Computed values

Mg₂SbN₃ (P4₂/mnm)
functional: r²SCAN
volume: 14.1 Å³/atom

CuLi₂SiP (R3m)
functional: PBE
volume: 15.0 Å³/atom

TlNaO₂ (R3̄m), -2% (0001) biaxial strain
functional: PBEsol
volume: 13.2 Å³/atom

Sc₈O₁₁ (P1̄)
functional: r²SCAN
volume: 12.5 Å³/atom